With r2SCAN+rVV10, we obtain for CsHg<sub>2</sub>AlSe<sub>4</sub> in I222, #23 a formation energy per atom of -0.79 eV per atom.